DFT results

Compound	Space group	Method	High-frequency relative permittivity	Ionic dielectric constant	Refractive index n	n<sub>max</sub> − n<sub>min</sub>	R (below E<sub>g</sub>)	Electronic polarizability α<sub>e</sub> [Å³ per formula unit]
LiAg<sub>3</sub>O<sub>2</sub>	Ibam, orthorhombic	DFT (r2SCAN)	6.87	2.71	2.62	0.116	0.200	13.3